First-principles data

monoclinic BaCo4Cu4O24Sr7 (space group Cm) by r2SCAN+U → number of electrons in occupied 2p states per O atom 5.0, mean energy of the filled oxygen 2p states measured from the Fermi level -2.26 eV
tetragonal AgInS4Si (space group I-4) by r2SCAN meta-GGA → hole effective mass mh* in the (001) plane 1.6 m_0, effective mass of holes in the c direction 0.99 m_0
ScPtAlSi (space group Cmc21) by r2SCAN meta-GGA → Sc-site Vzz -2.75 ×10²¹ V/m², asymmetry parameter η of the Sc EFG tensor 0.90, Sc quadrupolar coupling magnitude 14.6 MHz, highest ν_NQR(Sc) 2.86 MHz, Al-site Vzz 1.49 ×10²¹ V/m², asymmetry parameter η of the Al EFG tensor 0.25
SrCoO6At (space group P312), (11-20) surface, 5.2 Å film by HISS+SOC → surface electron affinity χ 4.70 eV
monoclinic HgSe2Zn (space group Cm), ε_[001] = -1%, uniaxial by r2SCAN meta-GGA → minimum optical phonon frequency ω_min at the Γ point (imaginary modes negative) 16.95 cm^-1
C17H18BrO2P (space group P-1) by r2SCAN+rVV10 → mean Bader charge on carbon atoms -0.12 e, mean Bader charge on hydrogen atoms 0.09 e, mean Bader charge on phosphorus atoms 3.21 e, mean Bader charge on oxygen atoms -1.34 e, mean Bader charge on bromine atoms -0.10 e
monoclinic BiSe6Sn3(001) slab (space group P2_1/m), top layer Se, then Bi by r2SCAN+rVV10 → isotropic part of the surface stress tensor (positive for tension) 0.1 N/m
BeMgSi2As4 (space group I-42m) by HSE06 hybrid DFT → volume per atom 20.9 Å³ per atom
tetragonal BiCa2Pd4Sb3 (space group P-4m2) by r2SCAN meta-GGA → bandwidth of hyperbolic dispersion 0.00 eV, mean interband ε″ (800–2500 nm) 37
monoclinic CdMg3O8Zn4 (space group C2) by SevenNet-0 (machine-learned potential) → incompressibility 110 GPa
Sr3Mg7Zn4 (space group C2/m) by r2SCAN meta-GGA → first-neighbor distance r(Mg–Zn) 2.80 Å, first-neighbor distance r(Sr–Zn) 3.34 Å
I-42d SiO2(101) on P-3m1 Ba5Ta4O15(0001) by r2SCAN+rVV10 → smallest cross-interface atomic separation 2.71 Å
monoclinic KNi2(SeO4)2(OH)·H2O (space group Cm) by r2SCAN+U → average nickel spin moment with its induced spin polarisation included 2 μ_B
Rb2Ag2ZrS4 (space group C222) by r2SCAN+rVV10 → number of electrons in occupied 4p states per Rb atom 6.0, occupied Rb 4p band center relative to the valence band maximum -10.74 eV, number of electrons in occupied 4d states per Ag atom 9.8, occupied Ag 4d band center relative to the valence band maximum -3.43 eV, number of electrons in occupied 4d states per Zr atom 2.9, number of electrons in occupied 3p states per S atom 4.9
clinopyroxene Ge2MnNaO6 by r2SCAN+U → Na-site Vzz -1.10 ×10²¹ V/m², asymmetry parameter η of the Na EFG tensor 0.81, Na quadrupolar coupling magnitude 2.77 MHz, highest ν_NQR(Na) 1.53 MHz, Mn-site Vzz -3.71 ×10²¹ V/m², asymmetry parameter η of the Mn EFG tensor 0.43
cubic Nd6Pd13Zn4 (space group Im-3m) by r2SCAN meta-GGA → incompressibility 114 GPa
tetragonal Cd4SeTe3 (space group I-42m) by r2SCAN meta-GGA → volume per atom 33.6 Å³ per atom
trigonal HgSe2Te4Zn5 (space group P3m1) by r2SCAN meta-GGA → harmonic average of the effective mass of holes over crystal directions 0.237 m_0
Mg6Pt2Ag (space group P-3m1), (10-11) surface, 3.6 Å film by r2SCAN meta-GGA → E_vac − EF 3.40 eV
tetragonal Ca2LaSc (space group P4mm) by r2SCAN meta-GGA → Sc quadrupolar coupling magnitude 15.3 MHz, highest ν_NQR(Sc) 3.28 MHz
rhombohedral Al3GaO8Zn2 (space group R-3m), +2.4% (0001) biaxial strain, out-of-plane dimension fixed by B3PW91 → theoretical smallest valence-to-conduction band gap at the same k-point 5.365 eV
tetragonal H2O8P2Zr (space group I4_1cd) by r2SCAN meta-GGA → electron effective mass m* 1.70 m_0
tetragonal CoCsK2O2 (space group I4/mmm) by r2SCAN meta-GGA → number of electrons in occupied 2p states per O atom 5.2, occupied O 2p band center relative to the valence band maximum -3.53 eV
orthorhombic HfSc2Te4 (space group Cmmm), under biaxial strain of -1% in the (001) plane by BEEF-vdW → volume per atom 28.0 Å³ per atom
monoclinic Pd3ScZr (space group C2/m) by r2SCAN meta-GGA → reflectance at 450 nm 43 %, reflectance at 550 nm 39 %, reflectance at 633 nm 45 %, reflectance at 650 nm 46 %
tetragonal Ag4Cl5Na (space group I4/mmm) by r2SCAN+D3(BJ)-ATM → average ε∞ 4.048, static refractive index n(0) averaged over directions 2.012, ne − no -0.027
tetragonal Ir3MgSi4Y2 (space group P-4m2) by r2SCAN meta-GGA → first-neighbor distance r(Ir–Si) 2.35 Å, first-neighbor distance r(Mg–Si) 2.54 Å, first-neighbor distance r(Y–Si) 3.13 Å
trigonal B3CdHf2 (space group P-3m1) by r2SCAN meta-GGA → E_f -0.81 eV per atom
ZnFe2O4(110) on Ag2SO4(011) by r2SCAN+rVV10 → work of separation 1.31 J m-2, smallest cross-interface atomic separation 2.06 Å, potential step due to the interface dipole 0.50 eV
monoclinic O7PbTi3 (space group C2/c) by r2SCAN meta-GGA → calculated density 5.84 g cm⁻³, decomposition energy (negative if stable) 38 meV per atom, E_coh per atom 6.28 eV per atom [measured: O7PbTi3 (monoclinic, P21/m): density 5790 kg/m³]
triclinic GaInS3TeZn (space group P1) by r2SCAN+rVV10 and r2SCAN (remark: signs depend on the cell's orientation) → piezoelectric constant e31 0.03 C m⁻², piezoelectric constant e32 -0.09 C m⁻², piezoelectric constant e33 -0.01 C m⁻², piezoelectric constant e34 0.05 C m⁻², piezoelectric constant e35 0.07 C m⁻², piezoelectric constant e36 -0.23 C m⁻²
Ti3NiAl2O (space group Fd-3m) by r2SCAN meta-GGA → TCR at room temperature 0.41 % per K, volume resistivity at 77 K 12 μΩ cm, 300 K resistivity of a 8 nm line along the most conductive of the three axes 170 μΩ cm, 300 K current-weighted mean free path of conduction electrons 2.6 nm, Drude scattering time τ at room temperature 12 fs, Wiedemann–Franz electronic thermal conductivity at room temperature 5.5 W/m·K